DFT results

HfZr5FeNi (Fmm2)
functional: PBEsol+DMFT
Sommerfeld coefficient γ: 26.440 mJ/(mol K²)

SrAgSi (P6̄m2)
functional: DFT (r2SCAN)
energy above hull (E_hull): 97 meV atom⁻¹
cohesive energy of the solid: 3.46 eV per atom
N(EF): 0.58 per eV per atom
Sommerfeld parameter γ from the bare DOS at EF: 4.08 mJ/(mol K²)
density: 4.93 g/cm³

NaSrCu₂Sb₂ (P3̄m1), temperature: 300
functional: self-consistent phonons (a learned potential corrected by r2SCAN+rVV10, on DFT's structure as the potential relaxed it when warm)
vibrational entropy at 300 K from SCPH with an r2SCAN-corrected machine-learning potential: 244.8 J/(mol K)
lowest temperature of dynamical stability from SCPH with an r2SCAN-corrected MLIP: 0.0 K
anharmonicity measure σ^A at 300 K without zero-point motion (SCPH, r2SCAN-corrected potential): 0.23

Nb₃S₄ (P6₃/m)
functional: DFT (r2SCAN)
vib. entropy (50 K): 11.2 J/(mol K)
vib. entropy (100 K): 44.8 J/(mol K)
vib. entropy (200 K): 117.6 J/(mol K)
vib. entropy (298 K): 175.0 J/(mol K)
vib. entropy (600 K): 288.4 J/(mol K)
vib. entropy (1000 K): 375.9 J/(mol K)